CaB2O4 in Pbcn; r2SCAN; electronic permittivity: 2.73; lowest optical vibration at Γ: 74 cm⁻¹; highest vibration at Γ, with the longitudinal shift: 1604 cm⁻¹
La4CoTe2 in I4/mmm, (100) slab, 9.7 Å slab; r2SCAN; density of states within about 0.2 eV of the Fermi level: 0.944 states/eV per atom
Mn3Cr3O8 in C2/m; r2SCAN+U; net moment: 0.21 μB/atom
alpha-pentalithium aluminate; r2SCAN shifted to the HSE06 gap; refractive index at 589 nm (along a): 1.62; refractive index at 589 nm (along b): 1.61; refractive index at 589 nm (along c): 1.62
Ag3BiF6 in P21/c; r2SCAN+rVV10; net moment: 0.00 μB/atom
RbSrMoF6 in Imma; r2SCAN+U; volume: 17.9 Å³/atom
C8H10FNO4 in C2; r2SCAN+rVV10; energy above hull: 206 meV/atom; cohesive energy: 4.78 eV/atom; density: 1.66 g/cm³
Ag2CdSiO4 in I-4; HSE06 + spin-orbit coupling; undoped conductivity over relaxation time (a, 600 K): 2.7e-05 ×10¹⁸ per Ω m s; undoped conductivity over relaxation time (a, 900 K): 0.0027 ×10¹⁸ per Ω m s; undoped conductivity over relaxation time (c, 600 K): 2.1e-05 ×10¹⁸ per Ω m s; undoped conductivity over relaxation time (c, 900 K): 0.0022 ×10¹⁸ per Ω m s
ZnBeSe2 in I-42d, valence-band holes; HSE06 + spin-orbit coupling; Seebeck coefficient at 900 K (doping 1e+18 per cm³): 663 μV/K; Seebeck coefficient at 900 K (doping 1e+19 per cm³): 465 μV/K; Seebeck coefficient at 900 K (doping 1e+20 per cm³): 274 μV/K; Seebeck coefficient at 900 K (doping 1e+21 per cm³): 122 μV/K
Sr2CaP2 in Ibam, H(i) defect, in the growth limit that most favours this defect; r2SCAN+rVV10 with HSE06 band edges; formation energy with Fermi level in mid gap: 1.11 eV
Ba2BiSbO6 in R-3; PBEsol (remark: without LO-TO splitting); top optical phonon: 656 cm-1
KY(SeO4)2 in C2/m; r2SCAN; electron mass (along b): 0.55 m_e; electron mass (at 11° from a): 0.69 m_e; electron mass (at 11° from the normal to the ab plane): 0.78 m_e
wurtzite GaN in P63mc, +3% biaxial strain in the (10-10) plane, other dimensions held; Tersoff (force field); energy relative to the unstrained cell: 28.87 meV/atom; mean in-plane stress, positive in tension: 12.74 GPa
CsNiIrF6 in Imma; r2SCAN+U; energy of formation: -2.21 eV/atom
Ba2CuMgMo2F14 in C2/c; r2SCAN+U; magnetisation: 0.21 T
clinopyroxene ZnSiO3 in C2/c; r2SCAN; highest polar longitudinal frequency: 1125 cm-1
copper(III) fluoride in Im-3; r2SCAN; rms displacement along one axis at 0 K (Cu): 0.036 Å; rms displacement along one axis at 0 K (F): 0.062 Å
Mg3Cu2In2 in R-3m; r2SCAN; density: 5.357 g/cm³; mean distance to the nearest neighbour: 2.717 Å; lattice constant a: 4.535 Å; lattice constant c: 22.43 Å; mean distance from the Cu site to its 11 nearest neighbours: 2.908 Å
CuAuIn2S4 in Fmm2, T = 300 K; r2SCAN; median speed (heat carriers along the best direction): 1.6 km/s; median lifetime (heat carriers along the best direction): 14 ps
AgInSn in Amm2; PET-OMat-S (machine-learned potential) (remark: doubtful: it relaxed to a cell whose proportions differ from the given one's by over 8%); energy of formation: 0.00 eV/atom
Fe3Al2Si in P-3m1, double counting: fixed, bands: r2scan, kelvin: 600; r2SCAN+DMFT at 600 K with a fixed double counting, paramagnetic; paramagnet's gap by DMFT: 0.0 eV; mass enhancement by DMFT: 1.40; electronic heat capacity coefficient γ by DMFT, per formula unit: 19.6 mJ/(mol K²); paramagnet's largest lasting local moment along one axis by DMFT: 0.30 μB; largest instantaneous local moment along one axis by DMFT: 1.59 μB
Ni5LiP in P4/mmm; r2SCAN-L; density of states within about 0.2 eV of the Fermi level: 0.910 states/eV per atom; spin polarisation near the Fermi level: -47.56 %; largest spin moment on one atom: 0.330 μB
ScRhGe in P-62m, (11-21) slab, outermost layer RhGe, subsurface Sc; r2SCAN; work function: 4.39 eV
Ag2Ni2RhO6 in C2/m; r2SCAN+U; bulk modulus: 108 GPa